First-principles data

PET-OMat-S (machine-learned potential) run on AlInP2 (P-4m2, no. 115), +0.8% strain applied along the [110] axis finished: elastic strain energy = 0.360 meV atom⁻¹, longitudinal stress in uniaxial tension (+) or compression (−) = 0.593 GPa